{"formula": "Ga₅AlP₃N₃", "sg": "No. 156", "xc": "PET-MAD-S 1.6 (machine-learned potential)", "remark": "without LO-TO splitting", "highest phonon wavenumber at q = 0 (without LO–TO splitting) [cm-1]": 657}
{"formula": "AuZn₅", "sg": "No. 189", "case": "-1.5% biaxial (0001) strain at constant perpendicular cell length", "xc": "DFT-PBEsol", "remark": "without LO-TO splitting", "highest phonon wavenumber at q = 0 (without LO–TO splitting) [cm-1]": 215}
{"formula": "CoTiF6", "sg": "R-3", "xc": "r2SCAN+U", "remark": "without LO-TO splitting", "highest phonon wavenumber at q = 0 (without LO–TO splitting) [cm-1]": 646}
{"formula": "K₃MgCdBiO₆", "sg": "No. 5", "case": "cell parameters taken from K₃MgCoBiO₆", "xc": "PET-OMat-S (machine-learned potential)", "remark": "without LO-TO splitting", "highest phonon wavenumber at q = 0 (without LO–TO splitting) [cm-1]": 529}
{"formula": "Li₂ZrP₂", "sg": "No. 164", "xc": "WC", "remark": "without LO-TO splitting", "highest phonon wavenumber at q = 0 (without LO–TO splitting) [cm-1]": 442}
{"formula": "ZrTiSnS₆", "sg": "No. 156", "xc": "r2SCAN+D3(BJ)", "remark": "without LO-TO splitting", "highest phonon wavenumber at q = 0 (without LO–TO splitting) [cm-1]": 375}
{"formula": "TiGe2O6", "sg": "C2/c", "xc": "DFT (r2SCAN)", "remark": "without LO-TO splitting", "highest phonon wavenumber at q = 0 (without LO–TO splitting) [cm-1]": 981}
{"formula": "SrMg₂TeO₆", "sg": "No. 148", "case": "at 7.5 GPa", "xc": "r2SCAN+D4", "remark": "without LO-TO splitting", "highest phonon wavenumber at q = 0 (without LO–TO splitting) [cm-1]": 801}
{"formula": "BaZnSi", "sg": "No. 194", "xc": "DFT (r2SCAN)", "remark": "without LO-TO splitting", "highest phonon wavenumber at q = 0 (without LO–TO splitting) [cm-1]": 258}
{"formula": "ZnPtF₆", "sg": "No. 148", "xc": "DFT (r2SCAN)", "remark": "without LO-TO splitting", "highest phonon wavenumber at q = 0 (without LO–TO splitting) [cm-1]": 618}
{"formula": "SrMgAu2Si2", "sg": "P-3m1", "xc": "PET-OMat-S (machine-learned potential)", "remark": "without LO-TO splitting", "highest phonon wavenumber at q = 0 (without LO–TO splitting) [cm-1]": 266}
{"formula": "Mo₄ZnC₂P", "sg": "No. 187", "xc": "DFT-PBEsol", "remark": "without LO-TO splitting", "highest phonon wavenumber at q = 0 (without LO–TO splitting) [cm-1]": 609}
{"formula": "antiperovskite Mn4N", "sg": "Pm-3m", "case": "at 6 GPa", "xc": "HSE03", "remark": "without LO-TO splitting", "highest phonon wavenumber at q = 0 (without LO–TO splitting) [cm-1]": 600}
{"formula": "Ni₇PdSi₈", "sg": "No. 2", "xc": "DFT (r2SCAN)", "remark": "without LO-TO splitting", "highest phonon wavenumber at q = 0 (without LO–TO splitting) [cm-1]": 419}
{"formula": "Mg₆SeTe₅", "sg": "No. 146", "case": "+2% (101̄0) biaxial strain", "xc": "PET-OMat-S (machine-learned potential)", "remark": "without LO-TO splitting", "highest phonon wavenumber at q = 0 (without LO–TO splitting) [cm-1]": 259}
{"formula": "cubic antiperovskite Ca₃GeO", "sg": "No. 221", "case": "at 8 GPa", "xc": "BLYP", "remark": "without LO-TO splitting", "highest phonon wavenumber at q = 0 (without LO–TO splitting) [cm-1]": 407}